At the r²SCAN+U level, GaCrMoO6 (P42nm) shows a unit cell volume (18 atoms) of 185.9 Å³.

At the r²SCAN+rVV10 level, K2OsI2Cl4 (C2/m) shows a unit cell volume (18 atoms) of 539.1 Å³.

At the r²SCAN+D3 level, alpha-phosphorus sesquisulfide shows a unit cell volume (56 atoms) of 1365 Å³ and a volume per atom of 24.37 Å³.

At the PBEsol level, CdZn7S5Se3 (P3m1) shows a unit cell volume (16 atoms) of 335.7 Å³ and a volume per atom of 20.98 Å³.

According to HSE06, Sr2SeS (R-3m) has a unit cell volume (hexagonal axes) of 349.3 Å³ and a number of atoms in the cell of 12.

At the PBEsol level, AlBSb2 (R3m) shows a unit cell volume (hexagonal axes) of 281.4 Å³ and a number of formula units Z of 3.

At the r²SCAN+D4 level, C2N2Se (Cmce) shows a unit cell volume (Z = 8) of 825.0 Å³ and a volume per atom of 20.63 Å³.

At the r2SCAN level, BaZrPbO5 (C2/c) shows a unit cell volume of 535.5 Å³ and a number of formula units Z of 4.

At the r2SCAN level, MgCd3Se3Te (Amm2) shows a unit cell volume of 476.0 Å³ and a number of atoms in the cell of 16.

At the PET-OMat-S (machine-learned potential) level, Zr2Al (I4/mcm) shows a unit cell volume (Z = 4) of 252.2 Å³.

At the r2SCAN level, Cu2Zn3Ga (P-3m1) shows a unit cell volume of 79.08 Å³, a number of atoms in the cell of 6 and a volume per atom of 13.18 Å³.

According to PBEsol, Mn2FePt3 (Pmmm) (remark: not the ground state) has a unit cell volume of 83.78 Å³, a number of formula units Z of 1 and a volume per atom of 13.96 Å³.

According to rMS-RPBEl, BaMgSi (P63/mmc) has a unit cell volume (Z = 2) of 186.7 Å³.

At the r²SCAN+rVV10 level, CsKTiSe3 (C2/m) shows a unit cell volume of 824.9 Å³ and a number of atoms in the cell of 24.

At the PET-MAD-S 1.6 (machine-learned potential) level, HfVGa (Imma) shows a unit cell volume of 198.9 Å³ and a number of atoms in the cell of 12.

At the PBEsol level, LiSnN (P63mc) shows a unit cell volume (Z = 2) of 89.32 Å³ and a volume per atom of 14.89 Å³.

At the r2SCAN level, Gd5Sn3O (I4/mcm) shows a unit cell volume (Z = 4) of 951.1 Å³.

According to PBEsol, Ir2Cd3 (P-3m1) has a unit cell volume of 94.36 Å³, a number of formula units Z of 1 and a volume per atom of 18.87 Å³.

At the HSE06 level, Mg2CdTe3 (I4/mmm) shows a unit cell volume of 321.8 Å³ and a number of atoms in the cell of 12.

At the PBEsol level, Pb4TeS3 (Pm-3m) shows a unit cell volume of 222.2 Å³ and a number of formula units Z of 1.

According to PBEsol, Fr3HI2 (P-3m1) has a unit cell volume (6 atoms) of 297.2 Å³.

According to r2SCAN, SrMg3In (P21/m) has a unit cell volume of 285.8 Å³ and a number of atoms in the cell of 10.

At the HSE06 level, In12Sb3AsO28 (C2/m) shows a unit cell volume of 1046 Å³ and a number of atoms in the cell of 88.

According to SevenNet-l3i5 (machine-learned potential), Ba3La4Se9 (R3) has a unit cell volume (hexagonal axes) of 1752 Å³ and a number of atoms in the cell of 48.

At the PBEsol level, Pb2RuSnO6 (P4/mmm) shows a unit cell volume of 128.3 Å³ and a number of formula units Z of 1.

At the r2SCAN level, Ca2Al2SiO7 (P-421m) shows a unit cell volume (24 atoms) of 296.2 Å³.

At the PBEsol level, GaAl3Se6 (Cm) shows a unit cell volume (20 atoms) of 437.6 Å³ and a volume per atom of 21.88 Å³.

At the rev-vdW-DF2 level, Ba2CaO3 (P-3m1) shows a unit cell volume (6 atoms) of 111.1 Å³.

At the PBEsol level, MgZnO2 (R-3m) shows a unit cell volume (hexagonal axes) of 114.5 Å³ and a number of formula units Z of 3.

At the r²SCAN+rVV10 level, BaCaMgCl6 (P-31c) shows a unit cell volume of 519.7 Å³ and a number of formula units Z of 2.

At the r2SCAN level, YTi3N5 (C2/m) shows a unit cell volume (36 atoms) of 387.7 Å³.

According to r2SCAN, KTiF5 (Imma) has a unit cell volume (Z = 4) of 432.9 Å³.